First-principles data

According to r²SCAN, FeNi12Rh5 in Cmmm has an E_f of -0.01 eV atom⁻¹.
According to r2SCAN+rVV10, triclinic C₅H₉N₂NaO₆ in P1̄ has an E_f of -0.64 eV atom⁻¹.